DFT results

N on O's site next to Y on La's site in hexagonal La2O3 (space group P-3m1) was studied in PBE0 (remark: the host may rearrange around N_O–Y_La(+5); N_O–Y_La(+5) may not be converged; the host may rearrange around N_O–Y_La(+4)), where its transition level (5+/4+) above Ev equals 1.64 eV.

Sr on Ti's site in Sr2TiO(PO4)2 (space group Cc) was studied in r2SCAN with HSE06 band edges, where its double acceptor level (-/2-) above Ev equals 1.42 eV and its double acceptor level (-/2-) below Ec equals 3.12 eV.

Within HSE06 hybrid DFT, the calcium self-interstitial in CaFe2O4-type CaCo₂O₄ (remark: further charges may be stable) is found to have a double donor level (2+/+) above Ev of 1.13 eV and a double donor level (2+/+) below Ec of 2.42 eV.

Se vacancy in MgZn2Se3 (space group Cc) (site 4a at 0.39 0.08 0.13) was studied in HSE06 hybrid DFT, where its transition level (2+/0) above Ev equals 1.65 eV and its transition level (2+/0) below Ec equals 1.13 eV.

Fluorine incorporated on the tellurium sublattice in orthorhombic MgCdTe₂ (space group Pmn2₁) (Wyck. 2a, frac. coords. 0 0.08 0.37) was studied in r2SCAN+rVV10 with HSE06 band edges, where its transition level (+/-) above Ev equals 1.54 eV and its transition level (+/-) below Ec equals 0.81 eV.

Within HSE06 hybrid DFT, fluorine incorporated on the selenium sublattice in tetragonal Cd₂OSe (space group I4̄2d) is found to have a donor level (+/0) above Ev of 0.84 eV and a donor ionization energy (+/0) of 0.00 eV.

Within r2SCAN+rVV10 with HSE06 band edges, the hydrogen interstitial in tetragonal Cu₂InAlTe₄ (space group I4̄) is found to have a transition level (+/-) above Ev of 0.51 eV and a transition level (+/-) below Ec of 1.04 eV.

Within HSE06 hybrid DFT, the nitrogen self-interstitial in beta-gallium mononitride is found to have a double donor level (2+/+) above Ev of 0.28 eV, a double donor level (2+/+) below Ec of 2.72 eV, a donor level (+/0) above Ev of 2.37 eV, a donor ionization energy (+/0) of 0.63 eV, an acceptor ionization energy (0/-) of 2.65 eV and an acceptor level (0/-) below Ec of 0.35 eV.

Chromium incorporated on the magnesium sublattice in orthorhombic magnesium selenate (space group Cmcm) was studied in r2SCAN with HSE06 band edges (remark: further charges may be stable), where its transition level (2-/4-) above Ev equals 4.99 eV.

Within r2SCAN meta-GGA, the tin–carbon complex (Sn_{C}–Cᵢ) in cubic diamond (carbon) (remark: Sn_C–C_i(-1) may not be converged; Sn_C–C_i(-2) may not be converged) is found to have a double acceptor level (-/2-) above Ev of 4.56 eV.

A germanium-site vacancy in orthorhombic Cu₂CdGeSe₂S₂ (space group Fmm2) was studied in r2SCAN with HSE06 band edges, where its double donor level (2+/+) above Ev equals 0.44 eV and its double donor level (2+/+) below Ec equals 0.78 eV.

Vanadium incorporated on the gallium sublattice in cubic Ga₇AlSb₈ (space group F4̄3m) (Wyckoff site 24g, x = 0.0, y = 0.25, z = 0.25) was studied in r2SCAN+rVV10 with HSE06 band edges (remark: further charges may be stable), where its acceptor ionization energy (0/-) equals 0.71 eV and its acceptor level (0/-) below Ec equals 0.22 eV.